H at an interstitial site in CuGaSeS [I2₁2₁2₁, #24] (Δμ at the growth limit of lowest defect ΔH_f) was studied in r²SCAN with HSE06 band edges, where its formation energy at the VBM for charge state +1 equals 1.02 eV and its formation energy at the VBM for charge state -1 equals 3.20 eV.
Within MS2, Zr₄FeCo [I422, #97] is found to have a V/N of 18.3 Å³/atom.
ordered Ba₀.₅Sr₀.₂₅Ca₀.₂₅Se [Cmmm, #65] was studied in LDA (remark: doubtful), where its electron effective mass equals 0.38 m₀.
WSeS [Pnma, #62] (temperature: 300, bands: hse06, carriers: holes, doping: 19) was studied in strained cells' levels (r²SCAN, without spin-orbit coupling), where its deformation potential constant for holes equals 4.2 eV.
Within r²SCAN+U, SrFeO3 [P21/m] is found to have a b-axis hole effective mass of 3.5 m₀, a hole eff. mass (6° from c) of 8.9 m₀ and a hole eff. mass (6° from bc-plane normal) of 11 m₀.
Sc4Rh3Ag [P4/mmm] was studied in r2SCAN, where its electric field gradient V_zz at Ag equals 1.87 ×10²¹ V/m² and its η of the EFG at Ag equals 0.00.
Within HSE12s, a (100)-oriented film of Co₃Si (thickness ≈ 8 Å, Rh substituted for the outermost Co) is found to have an electronic DOS in a window of about ±0.2 eV centered on the Fermi energy of 0.234 states/eV per atom, a spin polarization ratio near the Fermi energy of 38.69 % and a largest local spin magnetic moment μ_spin of 2.229 Bohr magnetons.
ordered Cd₀.₂Zn₀.₈Se₀.₂Te₀.₈ [Cm, #8] (shear strain of +3.6% between the [0001] and [11̄00] directions) was studied in PBEsol (remark: doubtful: it relaxed to a cell whose proportions differ from the given one's by over 8%), where its electron effective mass equals 0.08 m₀.
Within r²SCAN+rVV10, LaAsO₃ [R3̄m, #166] is found to have an exfoliation energy per unit area of 18.1 meV Å⁻², an energy per atom required to isolate a layer from the bulk of 63 meV/atom, an ionization potential (IP) of the isolated layer of 6.12 eV and an electron affinity of an isolated layer of 1.75 eV.
A neutral Zr-on-In antisite (12-fold site) in ZrIrIn₅ [P4/mmm, #123] (28-atom cell, chemical potentials of the pure elements) was studied in HSE06 (remark: doubtful: it includes the strain energy of another functional's geometry), where its defect formation energy equals -0.46 eV.
Within r2SCAN, NiAlIO₆ [P4₂nm, #102] is found to have a V/N of 10.0 Å³/atom.
Within r²SCAN+rVV10, MgO (100) on Ru (101̄0) (remark: this method missed its lab check) is found to have a bulk static dielectric constant of the film material along the film normal of 9.38 and a bulk ε_∞,zz of the film material (z along the film normal) of 3.01.
The (101̄0) face of WZ AlAs was studied in r2SCAN, where its E_vac − E_VBM equals 5.59 eV. In experiments on AlAs (F-43m), the surface ionisation energy is 6 eV.
RhPd [P4/mmm] was studied in r2SCAN, where its ρ_ab (phonon-limited, 300 K) equals 8.549 μΩ·cm, its c-axis ρ_e-ph at 300 K equals 8.139 μΩ·cm, its λ_e-ph equals 0.418 and its mean free path l_e of conduction electrons at 300 K equals 5.795 nm.
Within r2SCAN, InGaS₃ [P6₁, #169] is found to have a minimum Ga–S interatomic distance of 2.25 Å and a minimum In–S interatomic distance of 2.50 Å.
Ca₅As₄P₄ [C2/m, #12] was studied in HSE06, where its calculated minimum direct band gap equals 1.72 eV and its calculated band gap with SOC equals 1.67 eV.